- HgBe₄S₅ in #119, -3% [110] uniaxial strain: GAM mean electronic relative permittivity 5.706, long-wavelength refractive index (mean over directions) 2.389
- Rb₃MgF₆ in #87: HSE06 theoretical band gap 0.27 eV